Fe3 Hf2 Mo1 in R3̄m; r²SCAN; E_hull: 87 meV/atom; cohesive energy: 5.54 eV per atom; D(E_F): 0.67 per eV per atom; Sommerfeld parameter γ from the bare DOS at E_F: 9.54 mJ/(mol K²); mass density: 11.21 g/cc; formation enthalpy with spin-orbit coupling: -0.150 eV per atom